Simulation summary

With MACE-MPA-0 (machine-learned potential), we obtain for orthorhombic Hf1 Sn3 Ti3 Zr2 (#38) a unit cell volume (Z = 2) of 372.4 Å³. With r2SCAN+rVV10, we obtain for triclinic C₁₃H₁₀Cl₂N₂PdS (#2) a unit cell volume of 651.3 Å³ and a number of atoms in the cell of 58. With PET-MAD-S 1.6 (machine-learned potential), we obtain for Ag2PbGeS4 (Ama2) a unit cell volume of 800.4 Å³ and a number of formula units Z of 4. With r2SCAN, we obtain for orthorhombic B2 Fe2 In1 (#65) (remark: not the ground state) a unit cell volume of 103.7 Å³ and a number of formula units Z of 2. With r2SCAN, we obtain for full-Heusler Pd₂HfGa a unit cell volume of 258.4 Å³ and a number of formula units Z of 4. Calculations on triclinic La1 O4 Pt1 (#2) with PBEsol yield a unit cell volume of 84.59 Å³ and a number of formula units Z of 1. Calculations on orthorhombic As1 Co1 Cu1 O4 (#63) with PBE+U yield a unit cell volume (28 atoms) of 321.4 Å³ and a volume per atom of 11.48 Å³. With r2SCAN+rVV10, we obtain for orthorhombic Cu3 N2 O14 Pb2 Se2 (#36) a unit cell volume of 1339 Å³ and a number of atoms in the cell of 92.